Calculated properties

Within r²SCAN, A15 Zr3Au (Pm-3n) is found to have a cohesive energy of 5.47 eV atom⁻¹.